DFT results

orthorhombic Mg₂ZnIn (Pmmm, no. 47) by r2SCAN -> mean Mg Bader volume 7.4 Å3, mean Zn Bader volume 30.2 Å3, mean In Bader volume 35.5 Å3
trigonal ordered CGe₀.₅Si₄.₅ (P3m1, no. 156) by OFR2 -> V/N 17 Å³/atom
orthorhombic Pt₂Ge (Pnma, no. 62) by r2SCAN -> d_NN(Pt–Ge) 2.44 Å
monoclinic Li₂Tl₂NpTe₄ (C2/m, no. 12) by r2SCAN+rVV10 -> m_e* along b 2.4 m_e, m_e* at 17° from [101] 3.8 m_e, m_e* at 22° from [101̄] 12 m_e
orthorhombic Cd₂PaPuO₈ (Cmmm, no. 65) by r2SCAN -> convex hull distance ΔE_hull 43 meV atom⁻¹, E_coh per atom 5.29 eV per atom, calculated density 8.00 g/cc, formation energy per atom including spin-orbit coupling -2.476 eV per atom
monoclinic FePd₄Au₅ (C2/m, no. 12) by r2SCAN -> d_NN(Fe–Pd) 2.70 Å, d_NN(Pd–Au) 2.74 Å, first-neighbor distance r(Au–Au) 2.83 Å
monoclinic InPS₂Se₂ (C2, no. 5) by TM -> hole effective mass m_h* harmonically averaged over directions 0.690 m_e
orthorhombic Co₂FeO₄ (Imma, no. 74) by r2SCAN+U -> dE_g/dP -11.4 meV/GPa, computed volumetric deformation potential of the energy gap 2.13 eV, computed volume deformation potential of the minimum direct band gap 1.58 eV, log-log slope of magnetic moment versus volume 0.87, bulk modulus 186 GPa